CaCu₂Sn (No. 123)
functional: DFT (PBEsol)
unit-cell volume (Z = 1): 73.95 Å³

Ga₂Pd₂Sr (No. 129)
functional: r2SCAN meta-GGA
cell volume V: 199.4 Å³
number of formula units Z: 2

Dy(HCO2)3 (R3m)
functional: r2SCAN+rVV10
volume of the conventional unit cell (hexagonal axes): 361.5 Å³
number of atoms in the cell: 39
volume per atom: 9.270 Å³

Ni₄PdPtRu₂ (No. 25)
functional: DFT (PBEsol)
unit cell volume (Z = 1): 98.42 Å³

F₆GeNaRb (No. 149)
functional: r2SCAN meta-GGA
unit cell volume (9 atoms): 155.8 Å³

Mn₂Ni₄PdPt (No. 47)
functional: DFT (PBE)
unit-cell volume: 101.3 Å³
number of atoms in the cell: 8

C₃La₂MoW (No. 8)
functional: r2SCAN meta-GGA
volume of the unit cell (14 atoms): 231.4 Å³
volume per atom: 16.53 Å³

Ge₂₄O₇₂PbSi₁₁ (No. 16)
functional: r2SCAN meta-GGA
cell volume (108 atoms): 1639 Å³
volume per atom: 15.18 Å³

SrCu2SiTe4 (I222)
functional: r2SCAN meta-GGA
unit cell volume: 474.6 Å³
number of atoms in the cell: 16

OTi (No. 194)
functional: PET-OMAD-S (machine-learned potential)
unit cell volume: 37.23 Å³
number of atoms in the cell: 4

Mg8Ni5PdCu2 (P2/m)
functional: DFT (PBEsol)
unit-cell volume (Z = 1): 227.9 Å³
volume per atom: 14.24 Å³

AlInTi₂ (No. 123)
functional: DFT (PBEsol)
unit cell volume: 68.37 Å³
number of formula units Z: 1
volume per atom: 17.09 Å³